HfFe₂P₂ (space group P3̄m1, No. 164) | DFT-r2SCAN | N(E_F) with SOC: 0.57 per eV per atom | SOC-corrected cohesive energy: 5.13 eV per atom
Rb₂KYCl₆ (space group P2₁/c, No. 14) | DFT-HSE06 | computed minimum direct band gap: 6.93 eV | computed band gap including spin-orbit coupling: 6.86 eV
CaMoO₄(001) [I4₁/a]/Cu₂ZnGeS₄(001) [I4̄2m] interface | r2SCAN+rVV10 | work per unit area to separate the interface into two free surfaces: 0.66 J/m2 | minimum interfacial distance: 2.15 angstrom | dipole-induced potential shift at the interface: -0.48 eV
BeZn2SSe2 (space group Imm2) | HLE17 | CBM effective mass: 0.22 m_0
HfTaVC₂ (space group C2, No. 5) | RPA@r2SCAN | energy relative to the composition-weighted average of HfV₂C₂ and HfTa₂C₂ in their Immm forms: 23.74 meV atom⁻¹
GaGe₅ (space group P6̄m2, No. 187) | DFT-PBEsol | lowest optical phonon frequency at Γ (imaginary shown as negative): -33.85 cm^-1
Nd₂CoPtO₆ (space group P2₁/c, No. 14) | r2SCAN+U | average volume per atom: 12.3 Å³/atom
Li₂B₂Se₅ (space group C2/c, No. 15) | DFT-r2SCAN | Fröhlich polaron constant α of conduction electrons: 0.841 | polaron binding energy for electrons: 34 meV | effective mass of the electron polaron: 0.93 m_0 | valence-band Fröhlich constant: 0.870 | hole polaron binding energy: 36 meV | hole-polaron mass m_pol: 1.1 m_0
film of Bi₄Ge₃O₁₂(110) [I4̄3d] on CdS(110) [F4̄3m] | r2SCAN+rVV10 with HSE06 band edges | barrier height for holes going from Bi₄Ge₃O₁₂ to CdS: -0.816 eV
Cu₄InSb (space group F4̄3m, No. 216) | DFT-PBEsol | average volume per atom: 15.0 Å³/atom
Pd2Te (space group P63/mmc) | DFT-r2SCAN | formation energy per atom: -0.25 eV per atom
cation-ordered rock salt Li₃NbO₄, substitutional Co impurity at the Li site, in the growth that favours it most | r2SCAN with HSE06 band edges (remark: further charges may be stable) | charge-state +4 formation energy (E_F at the VB maximum): -6.53 eV | charge-state +3 formation energy (E_F at the VB maximum): -6.25 eV | charge-state +2 formation energy (E_F at the VB maximum): -5.15 eV | charge-state +1 formation energy (E_F at the VB maximum): -2.86 eV | charge-state 0 formation energy (E_F at the VB maximum): 0.75 eV
LiYb₃Cd₂ (space group P3̄m1, No. 164) | DFT-r2SCAN | EFG V_zz (Li): -0.01 ×10²¹ V/m² | EFG V_zz (Cd): 1.52 ×10²¹ V/m² | asymmetry parameter of the electric field gradient at Cd: 0.00
Ca₄GeN₄ (space group P2₁/c, No. 14), Al in an interstitial position | a hydrogen-like model (on r2SCAN's band mass) (remark: a hydrogen-like estimate) | depth of the donor charge transition level from the CBM: 0.02 eV
In6Ga (space group P4/mmm) | DFT-r2SCAN | net spin moment: 0.00 Bohr magnetons per atom
Nb₂AlC(0001) [P6₃/mmc]/As₂Te₃(100) [C2/m] interface | r2SCAN+rVV10 | minimum interfacial distance: 2.59 angstrom | dipole-induced potential shift at the interface: 0.13 eV
MgTeO₃·6H₂O (space group R3, No. 146) | r2SCAN+rVV10 | bulk modulus B: 37 GPa
LaAl3Sn2O8 (space group Pn-3m), (110) surface | DFT-r2SCAN (remark: may be polar) | specific surface energy: 1.02 J/m2
Y₅RuRh₂ (space group Pbam, No. 55) | DFT-r2SCAN | interband ε_2 averaged over 800–2500 nm: 36
Hf₂NiGeSi (space group C2/m, No. 12) | DFT-r2SCAN | Hf 5d orbital occupancy per atom: 3.2 | normalized first moment of the occupied Hf 5d projected density of states about E_F: -2.69 eV | Ni 3d orbital occupancy per atom: 8.9 | normalized first moment of the occupied Ni 3d projected density of states about E_F: -2.63 eV | Ge 4s orbital occupancy per atom: 1.2 | normalized first moment of the occupied Ge 4s projected density of states about E_F: -9.72 eV
ErNiGa₂ (space group Cmcm, No. 63) | DFT-r2SCAN | percent expansion of the a axis for 1% volume expansion: 0.13 | axial strain ε_b (%) at a volume strain of 1%: 0.48 | relative change in cell parameter c (%) for a relative volume change of 1%: 0.39
Cs₇Cu₆F₁₉ (space group P2₁/c, No. 14) | DFT-r2SCAN | convex hull distance ΔE_hull: 1 meV atom⁻¹ | energy of cohesion: 3.79 eV per atom | density: 4.90 g/cm3
HfZrO (space group P3m1, No. 156) | DFT-r2SCAN | bare intraband plasma frequency ħω_p: 4.23 eV | lowest principal unscreened plasma frequency: 3.53 eV | lowest plasmon energy: 7.66 eV | total solar absorptance of an opaque surface: 49 % | daylight transmittance of a 10 nm film: 28 % | width of the photon-energy range with hyperbolic dispersion: 0.00 eV
Mg₂NbGa₄ (space group I4/mmm, No. 139) | DFT-r2SCAN | EFG V_zz (Mg): -1.82 ×10²¹ V/m² | asymmetry parameter of the electric field gradient at Mg: 0.57 | magnitude of e²qQ/h at the Mg site: 8.76 MHz | highest Mg NQR frequency: 2.49 MHz | EFG V_zz (Nb): 1.57 ×10²¹ V/m² | asymmetry parameter of the electric field gradient at Nb: 0.00